Formula  Space group  System  Method  Remark  Result
non-crystalline In0.5Ga0.3Ge0.2O1.6  -  -  r²SCAN+rVV10  a learned potential made the glass; this method failed its lab check; its conductivities tend to be low  Allen–Feldman κ at 100 K 0.431 W/(m·K); Allen–Feldman κ at 150 K 0.563 W/(m·K); Allen–Feldman κ at 200 K 0.652 W/(m·K); Allen–Feldman κ at 250 K 0.713 W/(m·K); Allen–Feldman κ at 400 K 0.808 W/(m·K); Allen–Feldman κ at 500 K 0.837 W/(m·K)
I4/m Ti5Te4(110) on P2/c InNbO4(010)  -  -  r²SCAN+rVV10  -  minimum atom–atom distance between film and substrate 1.99 angstrom; interface dipole -0.17 eV
monoclinic Y2CoNi  P21/m  -  DFT-r2SCAN  -  d ln μ/d ln V of the magnetic moment μ 1.85; modulus of hydrostatic compression 70.2 GPa
monoclinic Sr9Cu2Zn4O14  C2/m  Cu-site vacancy (V_Cu), under the most favorable growth conditions for the defect  r²SCAN with HSE06 band edges  -  defect formation energy ΔHD,q (q = +1, EF = EV) 1.34 eV; defect formation energy ΔHD,q (q = 0, EF = EV) 2.14 eV; defect formation energy ΔHD,q (q = -1, EF = EV) 3.06 eV
ScGa7N8  Cm  Ga on N's site, site 2a at 0.69 0 0.0  r²SCAN with HSE06 band edges  further charges may be stable  transition level ε(2−/−) measured from the VBM 3.15 eV; transition level ε(2−/−) measured down from the CBM 0.23 eV
monoclinic BaMgNiF7  P21/c  -  r²SCAN+U  -  zz component of the Ba electric-field-gradient tensor in its principal axis system -6.83 ×10²¹ V/m²; (Vxx − Vyy)/Vzz at the Ba site 0.83; magnitude of CQ(Ba) 39.0 MHz; highest Ba NQR frequency 21.6 MHz; zz component of the Mg electric-field-gradient tensor in its principal axis system -0.76 ×10²¹ V/m²; (Vxx − Vyy)/Vzz at the Mg site 0.72
cubic Sc4PtAl  F-43m  -  DFT-r2SCAN  -  net spin magnetisation including spin-orbit coupling 0.72 μB per formula unit
monoclinic Mn2Co  C2/m  -  DFT-r2SCAN  -  average QTAIM atomic volume of Mn 12.2 Å³; average QTAIM atomic volume of Co 13.3 Å³
ScAs/H-terminated diamond(111)  -  -  DFT-r2SCAN  -  specific interface energy γi 0.91 J/m^2
La0.5Bi0.5GaO3/NaSbO3 heterostructure (substrate: La0.5Y0.5GaO3(001))  -  -  a dielectric-dependent hybrid + spin-orbit coupling  this method failed a lab check: barrier for electrons  CBO (second layer − the first layer) -1.71 eV
hexagonal YZn2Al  P63/mmc  -  DFT-r2SCAN  -  density ρ 5.433 g/cm3; mean nearest-neighbor separation 2.699 angstrom; cell length a 4.330 angstrom; unit cell dimension c 9.285 angstrom; average nearest-neighbor distance at the 11-coordinate Zn site 2.882 angstrom
monoclinic Na2Cr2VSe6  C2/m  -  r²SCAN + spin-orbit coupling  -  V orbital moment for magnetization along the b axis -0.024 μ_B